Compound & Space group & Theory & E_form [eV/atom] \\
\hline
BaSr2S3 & P-3m1 & r2SCAN+rVV10 & -2.46 \\